Mg2VO4 in C2/m | HSE12 | volume of the unit cell 156.8 Å³ | number of atoms in the cell 14